FeMg2B6 in Pbam
functional: r²SCAN
E_f: -0.21 eV/atom